{"compound": "trigonal ordered Mg0.5Zn0.5Te", "space_group": "P-31m", "method": "r2SCAN+SOC", "conventional cell volume (12 atoms) [Å³]": 301.5, "volume per atom [Å³]": 25.13}
{"compound": "rhombohedral Pd2 Pt3", "space_group": "R-3m", "method": "GGA-PBE", "conventional cell volume (hexagonal axes) [Å³]": 231.6, "number of atoms in the cell": 15}
{"compound": "monoclinic As2 Ga1 In3 Sb2", "space_group": "Cm", "method": "WC", "conventional cell volume [Å³]": 475.1, "number of formula units Z": 2}
{"compound": "SbB7N8", "space_group": "Imm2", "method": "GFN1-xTB (tight binding)", "conventional cell volume [Å³]": 334.9, "number of formula units Z": 2, "volume per atom [Å³]": 10.47}
{"compound": "tetragonal As2 Ni2 Sr1", "space_group": "I4/mmm", "method": "GGA-PBEsol", "conventional cell volume (10 atoms) [Å³]": 171.3}
{"compound": "rhombohedral Au4 Ba1 Mg2 Zn1", "space_group": "R-3m", "method": "r²SCAN", "conventional cell volume (hexagonal axes) [Å³]": 521.5, "number of formula units Z": 3, "volume per atom [Å³]": 21.73}
{"compound": "tetragonal Be2 Mo1 N4 Zn1", "space_group": "I-4", "method": "r2SCAN+rVV10", "conventional cell volume (Z = 2) [Å³]": 155.7, "volume per atom [Å³]": 9.730}
{"compound": "monoclinic Fe1 O4 Os1", "space_group": "P2/c", "method": "r²SCAN", "conventional cell volume (Z = 2) [Å³]": 125.0}